First-principles data

Hf4O24P6Sr [R-3] | r2SCAN | density of states effective mass for electrons 8.1 m0 | conduction band effective density of states N_c at 300 K 5.8e+20 cm⁻³ | energy separation to the next conduction band 0.12 eV | effective mass of holes 21 m0 | valence-band density-of-states effective mass 20 m0 | effective valence band density of states (300 K) 2.3e+21 cm⁻³
InK2LiMo3O12 [P2_1] | r2SCAN | density of states effective mass for electrons 2.2 m0 | conduction band effective density of states N_c at 300 K 8.4e+19 cm⁻³ | energy separation to the next conduction band 0.15 eV | effective mass of holes 23 m0 | valence-band density-of-states effective mass 13 m0 | effective valence band density of states (300 K) 1.1e+21 cm⁻³